DFT results

At the r²SCAN level, amorphous tantalum hafnium niobium oxide (Hf/(Ta+Hf+Nb) = 0.23, Nb/(Ta+Hf+Nb) = 0.1) (remark: a learned potential made the glass) shows a static dielectric constant ε_0 of 18.390. According to r²SCAN, amorphous Si58Mg27Zr15 oxide (remark: a learned potential made the glass) has a static dielectric constant ε_0 of 7.54.